BaAg2SnTe4 (I-42m) was studied in r2SCAN+rVV10, where its volume of the conventional unit cell (16 atoms) equals 534.9 Å³ and its volume per atom equals 33.43 Å³.
Within HSE06, Pb2NiO3F (P4/nmm) is found to have a unit cell volume (14 atoms) of 196.3 Å³.
alpha-Ga2O3 (R-3c) was studied in PBEsol, where its unit cell volume (hexagonal axes) equals 291.8 Å³, its number of atoms in the cell equals 30 and its volume per atom equals 9.727 Å³.
Within r2SCAN+rVV10, NiCl2 (Fd-3m) is found to have a unit cell volume of 935.5 Å³, a number of formula units Z of 16 and a volume per atom of 19.49 Å³.
Within PBE+U, half-Heusler TiNiSb is found to have a conventional cell volume (Z = 4) of 211.2 Å³.
Within PET-OMat-S (machine-learned potential), AuIn2 (P-3m1) (remark: doubtful: it relaxed to a cell whose proportions differ from the given one's by over 8%) is found to have a volume of the unit cell of 75.41 Å³, a number of formula units Z of 1 and a volume per atom of 25.14 Å³.
Within CHGNet 0.3.0 (machine-learned potential), SrCdO2 (P4/mmm) is found to have a cell volume V of 64.75 Å³ and a number of formula units Z of 1.
Within PBE, cubic perovskite calcium ruthenium trioxide is found to have a unit cell volume (5 atoms) of 59.98 Å³.
Within r2SCAN, EuAl2S4 (europium thioaluminate) (Cccm) is found to have a volume of the conventional unit cell (28 atoms) of 646.8 Å³ and a volume per atom of 23.10 Å³.
Within LDA, MgGa2Se4 (R-3m) is found to have a unit cell volume (hexagonal axes, Z = 3) of 494.3 Å³ and a volume per atom of 23.54 Å³.
Within PBEsol, W2As3 (C2/m) is found to have a conventional cell volume of 342.0 Å³ and a number of formula units Z of 4.
Within r2SCAN+rVV10, Al3BC3 (P6_3/mmc) is found to have a volume of the unit cell of 158.5 Å³ and a number of atoms in the cell of 14.